HfTa3Si2Ge2 (Pm) by rev-vdW-DF2 => cell volume (8 atoms) 132.3 Å³
RuNiSi2 (Pmn2_1, orthorhombic) by r2SCAN => cell volume (Z = 2) 101.9 Å³
Sc2AlInN4 (P2/m, monoclinic) by PBEsol => cell volume 87.04 Å³, number of formula units Z 1
Th2Ag (I4/mcm) by PET-OMat-S (machine-learned potential) => cell volume 339.2 Å³, number of formula units Z 4, volume per atom 28.27 Å³